SrAg2Te2 (C2/c, no. 15) was studied in MACE-MPA-0 (machine-learned potential), where its energy relative to the P-3m1 structure equals 50.73 meV/atom.